Computed values

r²SCAN run on tetragonal intermetallic Ti2Ni2InBi (space group I-42d) finished: energy separation between the two highest valence bands = 0.00 eV
r²SCAN run on triclinic copper vanadium oxide CuV3O8 (space group P-1) finished: formation enthalpy = -2.23 eV atom⁻¹
PET-OMat-S (machine-learned potential) run on tetragonal intermetallic WIr2Cu (space group I4/mmm) finished: elastic tensor component C44 = 149.9 GPa, νH = 0.313, aggregate compressional wave velocity VP = 4.905 km s⁻¹, shear sound speed (polycrystalline) = 2.561 km s⁻¹, elastic Debye temperature θD = 351.8 K
r2SCAN, for its lowest face run on tetragonal tantalum iron boride Ta2FeB2 (space group P4/mbm) finished: surface formation energy per unit area = 3.22 J m⁻², work function = 4.51 eV
r²SCAN run on hexagonal intermetallic CaNi2Al9 (space group P6/mmm) finished: occupation n_3d per Ni atom = 8.9, DOS-weighted average of E − EF over occupied Ni 3d states = -3.40 eV, occupation n_3p per Al atom = 2.3, DOS-weighted average of E − EF over occupied Al 3p states = -4.17 eV
r2SCAN+U+rVV10 run on Fe2(NH3)10OCl4·8NH3 (space group P-1) finished: atomic volume = 8.9 Å3/atom
r²SCAN run on Pd7Se2 (space group P21/c) finished: net magnetic moment μ = 0.00 μB/atom
r²SCAN run on orthorhombic uranium iridium germanide UIrGe (space group Pnma) finished: atomic volume = 19.0 Å3/atom
r²SCAN run on zinc-blende GaAs (space group F-43m), self-trapped electron (remark: no self-trapped carrier was found) finished: polaron stabilization energy = 0.00 eV
r2SCAN+SOC run on tetragonal LaMoNAs (space group P4/nmm) finished: electronic density of states near the Fermi level (within about 0.2 eV) = 0.582 states/eV per atom
r2SCAN+rVV10 run on rhombohedral zirconium molybdenum selenide ZrMo3Se8 (space group R-3m) finished: electronic density of states near the Fermi level (within about 0.4 eV) = 0.534 states/eV per atom
r2SCAN shifted to the HSE06 gap run on rhombohedral sodium lithium mercury fluoride NaLiHg2F6 (space group R-3) finished: static index of refraction (electronic only) = 1.65, high-frequency relative permittivity = 2.73, n(589 nm) = 1.68, birefringence in the long-wavelength limit = 0.061, birefringence Δn at 589 nm = 0.067, Abbe number = 33
WC run on tetragonal barium nickel silver nitride Ba2NiAgN (space group P4/mmm) finished: atomic volume = 23.1 Å3/atom
r2SCAN+rVV10 run on monoclinic GeSb4S7 (space group P2_1/m) finished: me*[010] = 0.18 m_e, electron effective mass in a direction tilted 4 degrees from the a axis = 1.1 m_e, electron effective mass in a direction tilted 4 degrees from the perpendicular to the ab plane = 1.7 m_e
r²SCAN run on orthorhombic tantalum rhodium germanide TaRhGe (space group Pnma), isolated As solute atom (remark: it replaces Ge; with a chemical potential of -0.69 eV for the replaced atom) finished: ΔH_sol (elemental solute reference) = -0.69 eV
r2SCAN+rVV10 run on Cs2Sc2Sb2S (space group I4/mmm) finished: real part of the dielectric constant at a wavelength of 633 nm = 9.2, imaginary part of the dielectric function at 633 nm = 5.5
HSE run on orthorhombic Bi24O33(AsO4)2 (space group P222) finished: calculated band gap including spin-orbit coupling = 2.42 eV
r²SCAN run on La3Pd4Au2 (space group C2/m) finished: imaginary part of the interband dielectric function at 0.5 eV = 54, imaginary part of the interband dielectric function at 0.75 eV = 30, imaginary part of the interband dielectric function at 1 eV = 24, imaginary part of the interband dielectric function at 1.25 eV = 19, imaginary part of the interband dielectric function at 1.5 eV = 15, imaginary part of the interband dielectric function at 2 eV = 14
r²SCAN run on hexagonal intermetallic Pa3Ru2RhGa3 (space group P-62m) finished: calculated band gap including spin-orbit coupling = 0.00 eV
r2SCAN+rVV10 run on Fm-3m Cu(111) on Pnma Fe3C(010) finished: interface separation energy = 3.66 J m⁻², closest atomic contact across the interface = 2.39 angstrom, contact potential difference Φ(Cu) − Φ(Fe3C) = 0.37 eV
r²SCAN run on orthorhombic zirconium gold carbide Zr3AuC (space group Cmcm) finished: avg. Bader charge (Zr) = 1.48 e, avg. Bader charge (Au) = -2.16 e, avg. Bader charge (C) = -2.28 e
r2SCAN+rVV10 run on monoclinic potassium lithium lead sulfide KLiPbS2 (space group C2/m) finished: calculated logarithmic volume derivative of the minimum direct bandgap = -1.00 eV, bulk modulus −V(∂P/∂V) = 15.2 GPa
r²SCAN run on Re on InGaAs2(001) finished: interface energy = 1.37 J m⁻²
HSE06 + SOC run on trigonal hafnium molybdenum oxide HfMo2O8 (space group P-3m1), holes finished: S (600 K, doping 1e+18 cm⁻³) = 845 μV/K, S (600 K, doping 1e+19 cm⁻³) = 647 μV/K, S (600 K, doping 1e+20 cm⁻³) = 449 μV/K, S (600 K, doping 1e+21 cm⁻³) = 252 μV/K